When SrLaAsS (R3m) is calculated with PBEsol, the conventional cell volume (hexagonal axes, 12 atoms) is 335.2 Å³.

When Cr2MgC (P-3m1) is calculated with r2SCAN, the conventional cell volume is 53.96 Å³, the number of formula units Z is 1 and the volume per atom is 13.49 Å³.

We ran PBEsol on BaMgBi2 (I4/mmm) and found that its conventional cell volume (Z = 4) is 529.6 Å³.

When PbZnCu2S4 (I-42m) is calculated with PBEsol (remark: doubtful: it relaxed to a cell whose proportions differ from the given one's by over 8%), the conventional cell volume (16 atoms) is 322.9 Å³.

When CaMn4O8 (R-3m) is calculated with SevenNet-l3i5 (machine-learned potential), the conventional cell volume (hexagonal axes, Z = 3) is 528.5 Å³.

We ran HSE06 on TaOs3 (Pm-3m) and found that its conventional cell volume (Z = 1) is 58.96 Å³.

We ran r2SCAN+rVV10 on CoAg4S3 (Pc) and found that its conventional cell volume is 1140 Å³ and its number of formula units Z is 8.

When Pb4SiGe5 (Cm) is calculated with BEEF-vdW, the conventional cell volume is 626.9 Å³ and the number of formula units Z is 2.